Computed values

Q: What does r2SCAN+D3(BJ) give for monoclinic In₂AlTe₃ (C2/m)?
A: The cell volume (24 atoms) is 822.5 Å³.

Task: estimate the vdW-DF-cx result for pyrochlore La₂Hf₂O₇ (Fd3̄m).
Answer: cell volume V 1236 Å³ and number of atoms in the cell 88

Q: What does DFT-PBE give for VWCO (R3m)?
A: The conventional cell volume (hexagonal axes, Z = 3) is 127.3 Å³.

Task: estimate the r2SCAN+U result for orthorhombic Fe₂Rh₂O₅F₃ (Amm2).
Answer: unit cell volume 261.8 Å³, number of atoms in the cell 24 and volume per atom 10.91 Å³

Task: estimate the DFT-PBEsol result for orthorhombic WAlSe₂S₂ (Cmmm).
Answer: cell volume 241.2 Å³ and number of formula units Z 2

Task: estimate the PET-OMat-S (machine-learned potential) result for monoclinic SiGe (Cm).
Answer: unit cell volume 263.3 Å³ and number of formula units Z 6

Q: What does vdW-DF give for monoclinic MgAgAl₄ (C2/m)?
A: The volume of the conventional unit cell is 221.5 Å³ and the number of atoms in the cell is 12.

Task: estimate the r2SCAN0 result for monoclinic Zn₂AuF₅ (C2/c).
Answer: volume of the unit cell 423.0 Å³ and number of formula units Z 4

Q: What does DFT-r2SCAN give for orthorhombic SrCaCuSi₃ (Fmmm)?
A: The unit cell volume (Z = 8) is 1029 Å³.

Q: What does MACE-MPA-0 (machine-learned potential) give for hexagonal NiPd (P6₃/mmc)?
A: The unit cell volume is 53.57 Å³ and the number of atoms in the cell is 4.

Task: estimate the mBEEF result for Cs2SiCl5Br (I4mm).
Answer: cell volume V 586.2 Å³, number of atoms in the cell 18 and volume per atom 32.57 Å³

Q: What does PET-OMat-S (machine-learned potential) give for monoclinic Ga₄Al₂N₄SbP (Cm)?
A: The unit cell volume (Z = 2) is 359.7 Å³ and the volume per atom is 14.99 Å³.

Q: What does MACE-MPA-0 (machine-learned potential) give for orthorhombic Na₂Si₂O₅ (Ccc2)?
A: The cell volume is 512.2 Å³ and the number of atoms in the cell is 36.

Q: What does DFT-r2SCAN give for monoclinic MgGeB₂O₆ (C2/c)?
A: The cell volume (Z = 4) is 322.4 Å³.

Task: estimate the WC result for K2AgP (Cmcm).
Answer: volume of the unit cell (Z = 4) 440.8 Å³

Q: What does DFT (LDA) give for tetragonal Cr₂SeTe (P4mm)?
A: The cell volume is 76.61 Å³ and the number of formula units Z is 1.

Task: estimate the DFT-r2SCAN result for rhombohedral CaMg₂Ni₉ (R3̄m).
Answer: unit cell volume (hexagonal axes, Z = 3) 469.8 Å³

Task: estimate the PET-OMAD-S (machine-learned potential) result for orthorhombic TaMoN₂ (Pmma).
Answer: conventional cell volume (8 atoms) 81.06 Å³

Task: estimate the DFT-r2SCAN result for orthorhombic AuCuNiSn (Ama2).
Answer: conventional cell volume 240.9 Å³, number of atoms in the cell 16 and volume per atom 15.06 Å³

Task: estimate the SevenNet-l3i5 (machine-learned potential) result for trigonal Sr₃ZrNb₂O₉ (P3̄m1).
Answer: volume of the conventional unit cell (Z = 1) 210.4 Å³

Task: estimate the r2SCAN+rVV10 result for PbSi3 (P-4m2).
Answer: cell volume V 96.56 Å³ and number of formula units Z 1

Task: estimate the B3LYP result for tetragonal Cu₇PdP₈N₁₆ (I4̄).
Answer: cell volume V (64 atoms) 643.8 Å³

Task: estimate the DFT-r2SCAN result for tetragonal Ta₂W₂VC₅ (I4/mmm).
Answer: unit-cell volume 209.0 Å³ and number of formula units Z 2

Task: estimate the DFT-r2SCAN result for orthorhombic MgZr₂O₅ (Cmcm).
Answer: unit-cell volume (Z = 4) 431.4 Å³